Calculations on the (11-21) surface of HoAuIn (P-62m) with DFT (r2SCAN) yield a r2SCAN-calculated hydrogen adsorption energy ΔE_H of -0.618 eV, a r2SCAN-calculated adsorption energy E<sub>ads</sub> for CO of -1.32 eV and a ΔE(H*) − ΔE(CO*) computed with r2SCAN of 0.70 eV.

With DFT (r2SCAN), we obtain for the (010) orthorhombic HfZr<sub>2</sub>O surface (Pnna, #52) (slab: large) a r2SCAN-calculated hydrogen adsorption energy ΔE_H of -1.38 eV.

With DFT (r2SCAN), we obtain for the (0001) surface of Co2AsTe2 (P63/mmc) a r2SCAN-calculated hydrogen adsorption energy ΔE_H of 0.85 eV, a r2SCAN-calculated adsorption energy E<sub>ads</sub> for OOH of 4.647 eV and a ΔE(H*) − ΔE(OOH*) computed with r2SCAN of -3.79 eV.

With DFT (r2SCAN), we obtain for the (211) surface of Ba4Pd3 (I-43d) a r2SCAN-calculated hydrogen adsorption energy ΔE_H of -0.485 eV, a r2SCAN-calculated adsorption energy E<sub>ads</sub> for CO of -1.48 eV and a ΔE(H*) − ΔE(CO*) computed with r2SCAN of 1.00 eV.

Calculations on monoclinic TiNb<sub>5</sub>C<sub>6</sub> (C2/m, #12) with DFT (r2SCAN) yield a r2SCAN-calculated hydrogen adsorption energy ΔE_H of 0.22 eV, a r2SCAN-calculated chlorine adsorption energy ΔE_Cl of -1.24 eV and a difference in adsorption energies (H minus Cl) at the r²SCAN level of 1.47 eV.